Simulation summary

- CaNiBr6 [R-3]: PET-OMAD-S (machine-learned potential) bulk elastic modulus 31 GPa